{"compound": "Cd2La2Sb2N", "space_group": "I4/mmm", "method": "r2SCAN meta-GGA", "volume [Å³/atom]": 26.0}
{"compound": "AlCu7", "space_group": "P-6m2", "method": "EAM (force field)", "volume [Å³/atom]": 12.5}
{"compound": "Ga2Zn15La2", "space_group": "R-3m", "method": "r2SCAN meta-GGA", "volume [Å³/atom]": 16.4}
{"compound": "Au3IrBa8", "space_group": "C222", "method": "r2SCAN meta-GGA", "volume [Å³/atom]": 48.3}
{"compound": "CoLi6Br8", "space_group": "Fm-3m", "method": "r²SCAN+U", "volume [Å³/atom]": 21.8}
{"compound": "lead(IV) sulfide", "space_group": "P21/c", "method": "r²SCAN+rVV10", "remark": "doubtful", "volume [Å³/atom]": 25.6}
{"compound": "Nb3RuC2N2", "space_group": "P3m1", "method": "SevenNet-l3i5 (machine-learned potential)", "volume [Å³/atom]": 11.2}
{"compound": "AlRhPt2", "space_group": "P4/mmm", "method": "r²SCAN+rVV10", "volume [Å³/atom]": 14.2}